DFT results

| formula | space group | case | method | remark | result |
|---|---|---|---|---|---|
| orthorhombic BaCeO3(001) with a cubic BaZrO3(110) overlayer | - | - | r2SCAN+rVV10 with HSE06 band edges | - | valence offset (film less substrate) -0.44 eV; conduction offset (film less substrate) 0.34 eV |
| ScHfFeRh | P4mm | - | r²SCAN | - | states at the Fermi level per eV per atom of its element (Sc 3d) 0.14; states at the Fermi level per eV per atom of its element (Hf 5d) 0.15; states at the Fermi level per eV per atom of its element (Fe 3d) 0.37; states at the Fermi level per eV per atom of its element (Rh 4d) 0.18 |
| SnCl4 | #121 | - | HSE06+D3 | - | lowest optical phonon at the zone centre (negative if imaginary) 49.82 cm⁻¹ |
| Ca2Sc4P3O2 | #139 | - | r²SCAN | - | shear modulus 57.4 GPa; Young's modulus 144 GPa; Poisson ratio 0.26; density 3.25 g/cm³; hydrostatic bulk modulus 96.5 GPa; universal anisotropy index 0.14 |
| Cd2Zn3SSe4 | #160 | - | Stillinger-Weber (force field) | - | lowest optical phonon at the zone centre (negative if imaginary) 40.58 cm⁻¹ |
| Hf3Ni2Pt2As4 | #6 | - | r²SCAN | metallic, and in good metals electrons carry most of the heat | bulk over shear modulus 2.29; longitudinal sound speed 4.11 km/s; transverse sound speed 2.16 km/s; mean sound speed 2.41 km/s; Debye temperature 280 K; minimum lattice thermal conductivity 0.71 W/(m K) |
| Ag2BeSiS4 | #82 | excess electron self-trapped as a small polaron | r²SCAN | no self-trapped carrier was found | trapping energy 0.00 eV |
| Sc2Pd9Bi | #123 | - | r²SCAN | - | interband ε2 (0.5 eV) 56; interband ε2 (0.75 eV) 48; interband ε2 (1 eV) 38; interband ε2 (1.25 eV) 26; interband ε2 (1.5 eV) 22; interband ε2 (2 eV) 29 |
| BaScMg4 | #216 | - | r²SCAN | - | interband ε2 (3 eV) 14; interband ε2 (5 eV) 1.8 |
| Cr5Fe | #65 | - | r²SCAN | - | log moment slope with log volume 1.81; hydrostatic bulk modulus 120 GPa |
| InSnSb | #156 | +1.5% strain applied along the [0001] axis | HSE | - | lowest optical phonon at the zone centre (negative if imaginary) 69.71 cm⁻¹ |
| FrLiCdPo2 | #119 | - | r2SCAN+rVV10 | - | energy above hull 0.0 meV/atom; density 6.98 g/cm³; formation energy with spin-orbit coupling -0.800 eV/atom |
| Fr2TeBr4Cl2 | #139 | - | r2SCAN+rVV10 | - | energy above hull 3 meV/atom; density 5.04 g/cm³; formation energy with spin-orbit coupling -1.338 eV/atom |
| B-Ta2O5 | - | vanadium substituting for Ta | r2SCAN with HSE06 band edges | further charges may be stable | transition level above valence band (0/-1) 2.70 eV; transition level below conduction band (0/-1) 1.99 eV; transition level above valence band (-1/-2) 3.39 eV; transition level below conduction band (-1/-2) 1.30 eV; transition level above valence band (-2/-3) 4.18 eV; transition level below conduction band (-2/-3) 0.51 eV |
| Pb4Fe3O8Cl | #123 | - | WC | - | net magnetic moment 0.8 μB per atom |
| LaMgAuGa | #216 | - | r²SCAN | - | formation energy -0.6 eV per atom |
| BaZn2Ga6 | P4/mmm | neutral Ga vacancy (10-fold site), 36-atom cell | GGA-PBEsol | - | mean outward shift of the defect site's first shell of neighbours -0.090 Å; largest shift of a host atom 0.122 Å |
| ScMgRh | #62 | - | r²SCAN | - | colour CIELAB (L*) 80; colour CIELAB (a*) 1; colour CIELAB (b*) 5; colour CIELAB (C*) 5 |
| gamma-Y2Si2O7 | - | H in an interstitial position | the study of a defect (r2SCAN, against HSE06's band edges) | - | defect's formation energy in mid-gap, under the growth that favours it 1.29 eV |
| Si29.3Sr8.8Al3.8O28.5N29.7 glass | - | - | r2SCAN+rVV10 | a learned potential made the glass | density 3.227 g/cm³; Young's modulus 118.867 GPa; mean coordination of the cations 4.627; mean bond length 2.024 Å; formation energy -2.072 eV/atom |
| GeSbTe | Pnna | - | r2SCAN+rVV10 | - | mean electron effective mass 0.40 electron masses |
| M'-YTaO4 | - | sheared by +4.5% between the [010] and [100] axes | r²SCAN | - | lowest optical phonon at the zone centre (negative if imaginary) 115.7 cm⁻¹ |
| Sr2ZnReO6 | P21/c | - | r²SCAN | - | nearest neighbours (Re–O) 1.87 Å; nearest neighbours (Zn–O) 2.06 Å; nearest neighbours (Sr–O) 2.54 Å |
| YNi2P2 | #139 | - | r²SCAN | - | bulk modulus 156 GPa |
| CsAg3Se2 | #12 | (100) slab, film 22.8 angstroms in thickness | TASK | - | surface electron affinity 2.6 eV |
| C13H12N2O2 | #2 | (001) biaxial strain, ε = +2.4% | HSE06+D3 | - | calculated band gap 3.6 eV |
| BaSrPb4O6 | Amm2 | - | r²SCAN | - | formation energy -1.8 eV per atom |
| CrB-type NbB | #63 | - | r²SCAN | - | rms displacement along one axis at 298 K (Nb) 0.044 Å; rms displacement along one axis at 298 K (B) 0.062 Å |
| NiPt12Cu6 | #148 | - | r²SCAN | - | states at Fermi level with spin-orbit coupling 0.82 per eV per atom; cohesive energy with spin-orbit coupling 4.83 eV/atom |
| HfNbPd | P4/nmm | - | r²SCAN | - | mean Bader basin volume (Hf) 14.8 Å³; mean Bader basin volume (Nb) 19.6 Å³; mean Bader basin volume (Pd) 19.9 Å³ |
| Hf2TiNbO | P4/mmm | - | r²SCAN | - | mean Bader charge (Hf) 0.83 e; mean Bader charge (Ti) 0.88 e; mean Bader charge (Nb) -0.99 e; mean Bader charge (O) -1.55 e |
| orthorhombic YF3 | #62 | Ti substituting for Y | HSE | further charges may be stable | emission width at 300 K (electron capture at charge +1) 0.88 eV |